Simulation summary

* Al1 Co1 Cu1 W1 (P4mm): GGA-PBEsol volume of the conventional unit cell 50.19 Å³, number of atoms in the cell 4
* ordered Ta₁.₆Nb₀.₄Ge (C2/m): GGA-PBEsol volume of the conventional unit cell (30 atoms) 531.8 Å³
* Ba2 Ca1 Cl6 (P6̄2m): GGA-PBEsol volume of the conventional unit cell (9 atoms) 230.3 Å³
* Mo2 Pd3 (Cmcm): PET-OMAD-S (machine-learned potential) volume of the conventional unit cell 293.2 Å³, number of formula units Z 4